Within DFT-LDA, AgCl3 [R-3m] (remark: doubtful: it relaxed to a cell whose proportions differ from the given one's by over 8%) is found to have a unit cell volume (hexagonal axes, 12 atoms) of 282.4 Å³.

Within HSEsol, olivine-type Mn2SiS4 is found to have a unit-cell volume of 543.2 Å³ and a number of atoms in the cell of 28.